Simulation summary

LaSbF₈ [No. 66] by PBEsol => volume of the unit cell 815.2 Å³, number of atoms in the cell 40
Ag3Pt [Pm-3m] by PBEsol => volume of the unit cell (Z = 1) 64.41 Å³
HfZr2O [C2] by CHGNet 0.3.0 (machine-learned potential) => volume of the unit cell 287.0 Å³, number of atoms in the cell 16
WVSiN [No. 25] by SevenNet-0 (machine-learned potential) => volume of the unit cell (Z = 1) 50.15 Å³
YCd₅ [No. 216] by HSE06 => volume of the unit cell (24 atoms) 567.1 Å³
Mn₃PtNi₄ [No. 12] by PBEsol => volume of the unit cell (Z = 2) 190.4 Å³, volume per atom 11.90 Å³
scandia [No. 12] by rigid-ion Morse (force field) => volume of the unit cell (20 atoms) 243.7 Å³
BeGeAs₂ [No. 122] by HSE06 => volume of the unit cell 315.5 Å³, number of atoms in the cell 16
15R-silicon carbide by SevenNet-0 (machine-learned potential) => volume of the unit cell (hexagonal axes, 30 atoms) 314.9 Å³
NiVTe₂ [No. 53] by r2SCAN => volume of the unit cell 369.0 Å³, number of atoms in the cell 16, volume per atom 23.06 Å³
gallium phosphide [No. 36] by PET-OMAD-S (machine-learned potential) => volume of the unit cell 160.9 Å³, number of atoms in the cell 8, volume per atom 20.11 Å³
TiCu [No. 194] by PBE => volume of the unit cell (Z = 2) 65.83 Å³
Al6Pb5 [R-3c] by r2SCAN+rVV10 => volume of the unit cell (hexagonal axes) 1761 Å³, number of atoms in the cell 66, volume per atom 26.68 Å³
Li₁₁TiP₅ [No. 8] by r2SCAN => volume of the unit cell 521.9 Å³, number of formula units Z 2
In₂AlSb₃ [No. 164] by PBE => volume of the unit cell 164.0 Å³, number of atoms in the cell 6
InSnI₂Cl [No. 8] by HSEsol => volume of the unit cell (10 atoms) 426.7 Å³
Cs₃CdH₅ [No. 140] by r2SCAN+rVV10 => volume of the unit cell (Z = 4) 854.6 Å³
BaZnSi [No. 187] by r2SCAN => volume of the unit cell 80.21 Å³, number of atoms in the cell 3
C15H12Br2O [Cc] by r2SCAN+rVV10 => volume of the unit cell (Z = 4) 1333 Å³
La₂BiTe [No. 141] by r2SCAN => volume of the unit cell (16 atoms) 569.4 Å³
monoclinic barium orthotitanate by r2SCAN => volume of the unit cell 497.8 Å³, number of atoms in the cell 28, volume per atom 17.78 Å³
Nb₂CoNi₃ [No. 65] by PBEsol => volume of the unit cell (Z = 2) 150.1 Å³
orthorhombic MnP [Pnma] by r2SCAN => volume of the unit cell (8 atoms) 98.72 Å³
SnZnSe₂ [No. 140] by PET-OMAD-S (machine-learned potential) (remark: doubtful) => volume of the unit cell 331.8 Å³, number of formula units Z 4